* LiCaC2N (space group Cm), gap: HSE06, wavelength: 589, thickness: 500: r2SCAN meta-GGA calculated Kane energy of the transition across the least direct gap 0.35 eV
* Th2RuN2 (space group I4/mmm): DFT (PBEsol) energy of formation -1.33 eV/atom
* AlGaSb2 (space group P-4m2): DFT (PBE) elastic Debye temperature 265.5 K
* Cm3Pd2Ga5Al4 (space group Amm2): r2SCAN meta-GGA energy of formation -0.57 eV/atom
* LiFeF4 (space group P-1): r2SCAN meta-GGA volume 11.1 Å³/atom
* AlB2-type MgB2, uniaxially strained by +0.8% along [0001]: DFT (PBE) resistivity times mean free path, ρλ (in the basal plane) 8.391 10⁻¹⁶ Ω m², resistivity times mean free path, ρλ (along c) 11.13 10⁻¹⁶ Ω m², energy relative to the unstrained cell 0.521 meV/atom, uniaxial stress, positive in tension 1.930 GPa
* Ba2Fe4Cr2O11 (space group C2): r²SCAN+U density 4.83 g/cm³, energy above competing phases 6 meV/atom
* YRu3Si2 (space group P6/mmm): r²SCAN, from the Fermi surface mean plasma frequency 5.46 eV